Calculated properties

crystal & symmetry & system & method & remark & mean electron mass [electron masses] \\
\hline
Cu$_{2}$SiSe$_{2}$S & Cmc2$_{1}$ & - & r²SCAN & - & 0.33 \\
HP3-SiS$_{2}$ & - & pressure: 6 GPa & MS1 & - & 0.43 \\
SrCuAs & P6$_{3}$/mmc & - & r²SCAN & - & 0.70 \\
Fr$_{2}$(NO$_{2}$)(NO$_{3}$) & Ima2 & - & r²SCAN & - & 5.90 \\
NaSb$_{3}$F$_{10}$ & P6$_{3}$ & - & r²SCAN & - & 2.40 \\
Cs$_{2}$NbOCl$_{5}$ & I4mm & - & r2SCAN+rVV10 & - & 2.00 \\
CuHg$_{2}$AlS$_{4}$ & I$\bar{4}$2m & - & PBEsol & doubtful: the gap is so narrow that the bands may be inverted & 0.06 \\
ZnGa2Se4 & P-42m & - & r²SCAN & - & 0.17 \\
LiMnIn$_{2}$Cl$_{5}$ & Cmc2$_{1}$ & - & r2SCAN+U+rVV10 & - & 0.53 \\
ordered LiGaSe₀.₅S₀.₅Te & No. 1 & - & r²SCAN & doubtful & 0.30 \\
AgCoPO4 & I-4 & - & r2SCAN+U & - & 0.50 \\
Ac2AgSbO6 & C2/m & - & r²SCAN & - & 0.37 \\